Simulation summary

1. N in place of Si at the interface of TiSi(101) on Si(001), 1.69×10¹⁴ per cm²: DFT-HSE06 (remark: another sort of site lies lower; a lone dopant may differ; an idealized interface; the same calculation in r2SCAN failed its lab check) n-type Schottky barrier ΦBn 0.70 eV, hole Schottky barrier height 0.46 eV
2. Ba3Au8 (space group C2/m): DFT-r2SCAN total magnetic moment per atom 0.00 μ_B/atom
3. InGaPAs (space group P222₁, No. 17): DFT-HSE06 calculated band gap Eg 1.27 eV
4. Y₄MgAg₂Zn (space group R-3m, No. 166): DFT-r2SCAN plasma energy ħω_p 3.78 eV, rms electron group velocity at EF 4.02 ×10⁵ m/s, ρλ 14.6 ×10⁻¹⁶ Ω m², minimum plasma frequency 3.73 eV, maximum plasma frequency 3.89 eV, ρλ product along the best axis 14.3 ×10⁻¹⁶ Ω m²